Task: estimate the r2SCAN result for NiAl6Ge2 (P-62m).
Answer: convex hull distance ΔE_hull 80 meV per atom, energy of cohesion 3.88 eV atom⁻¹, density of states at the Fermi energy 0.38 per eV per atom, Sommerfeld constant without mass enhancement 7.92 mJ/(mol K²) and crystallographic density Dx 4.25 g cm⁻³

Task: estimate the harmonic phonons (r2SCAN, with PBEsol+U's Born charges) result for Sc6IrO12 (R-3).
Answer: ω_upper/ω_lower of the lowest phonon gap (r2SCAN, 1 if none) 1.01, zero-point vibrational energy (ZPVE) from the r2SCAN meta-GGA 69.5 meV per atom, vib. entropy (298 K, r2SCAN) 325 J/(mol K) and isochoric heat capacity at 298 K from r2SCAN harmonic lattice dynamics 357 J/(mol K)

Task: estimate the PBEsol+DMFT result for Mo6AlSi (Pm-3).
Answer: γ 10.256 mJ/(mol K²)

Q: What does r2SCAN give for HfMn6Al6 (Imm2)?
A: The convex hull distance ΔE_hull is 66 meV per atom, the energy of cohesion is 3.91 eV atom⁻¹, the density of states at the Fermi energy is 0.37 per eV per atom, the Sommerfeld constant without mass enhancement is 11.4 mJ/(mol K²), the crystallographic density Dx is 5.79 g cm⁻³ and the DFT+SOC formation energy is -0.275 eV atom⁻¹.

Task: estimate the PBEsol+DMFT result for Rh3NiGa2 (P-3m1).
Answer: γ 25.650 mJ/(mol K²)

Q: What does r2SCAN give for monoclinic Ta6S?
A: The heat capacity Cv at 50 K is 57.4 J/(mol K), the heat capacity Cv at 100 K is 116.2 J/(mol K), the heat capacity Cv at 200 K is 153.3 J/(mol K), the heat capacity Cv at 298 K is 164.5 J/(mol K), the heat capacity Cv at 600 K is 172.2 J/(mol K) and the heat capacity Cv at 1000 K is 173.6 J/(mol K).

When Li2Si2O5 (phase not stated) is measured, the heat capacity is 138.07 J/(mol K) (298.15 K).
Task: estimate the r2SCAN result for Li2Si2O5 (Pbcn).
Answer: heat capacity Cv at 50 K 12.6 J/(mol K), heat capacity Cv at 100 K 42.3 J/(mol K), heat capacity Cv at 200 K 102.6 J/(mol K), heat capacity Cv at 298 K 141.3 J/(mol K), heat capacity Cv at 600 K 193.5 J/(mol K) and heat capacity Cv at 1000 K 211.5 J/(mol K)

Task: estimate the r2SCAN result for Y2PtGa3 (Fmmm).
Answer: convex hull distance ΔE_hull 31 meV per atom, energy of cohesion 4.70 eV atom⁻¹, density of states at the Fermi energy 0.39 per eV per atom, Sommerfeld constant without mass enhancement 5.52 mJ/(mol K²), crystallographic density Dx 7.97 g cm⁻³ and DFT+SOC formation energy -0.952 eV atom⁻¹

Q: What does PBEsol+DMFT give for ZrMoN (P4/nmm) (-1% uniaxial strain along [110])?
A: The γ is 2.910 mJ/(mol K²).

Q: What does r2SCAN give for Ba4Mo3O10 (I4/mmm)?
A: The convex hull distance ΔE_hull is 2 meV per atom, the energy of cohesion is 5.81 eV atom⁻¹, the density of states at the Fermi energy is 0.29 per eV per atom, the Sommerfeld constant without mass enhancement is 11.7 mJ/(mol K²) and the crystallographic density Dx is 6.81 g cm⁻³.

Task: estimate the r2SCAN result for BaMgGe (P4/nmm).
Answer: specific heat c at T = 300 K 0.312 J g⁻¹ K⁻¹ and electronic part of the specific heat 0.3 J/(mol K)

Q: What does PBEsol+DMFT give for ReVS2Se2 (P-6m2)?
A: The γ is 12.660 mJ/(mol K²).

Task: estimate the r2SCAN result for RhIrSe6 (P-1).
Answer: convex hull distance ΔE_hull 67 meV per atom, energy of cohesion 3.77 eV atom⁻¹, density of states at the Fermi energy 0.015 per eV per atom, Sommerfeld constant without mass enhancement 0.24 mJ/(mol K²), crystallographic density Dx 7.73 g cm⁻³ and DFT+SOC formation energy -0.302 eV atom⁻¹

Task: estimate the r2SCAN result for Ru3Ir7 (C2/m).
Answer: convex hull distance ΔE_hull 5 meV per atom, energy of cohesion 6.91 eV atom⁻¹, density of states at the Fermi energy 0.83 per eV per atom, Sommerfeld constant without mass enhancement 19.5 mJ/(mol K²), crystallographic density Dx 19.58 g cm⁻³ and DFT+SOC formation energy -0.047 eV atom⁻¹

Q: What does r2SCAN give for Ta4GeB (P4/mcc)?
A: The convex hull distance ΔE_hull is 25 meV per atom, the energy of cohesion is 7.51 eV atom⁻¹, the density of states at the Fermi energy is 0.35 per eV per atom, the Sommerfeld constant without mass enhancement is 4.98 mJ/(mol K²), the crystallographic density Dx is 14.77 g cm⁻³ and the DFT+SOC formation energy is -0.533 eV atom⁻¹.

Task: estimate the PBEsol+DMFT result for Ta2NbAsP2 (Amm2).
Answer: γ 2.472 mJ/(mol K²)